First-principles data

compound  space group  method  result
scandium tantalate  P-4m2  MACE-MPA-0 (machine-learned potential)  unit cell volume 64.60 Å³; number of formula units Z 1; volume per atom 10.77 Å³
ZnLiNaS2  I-4m2  PBEsol  unit cell volume (10 atoms) 183.2 Å³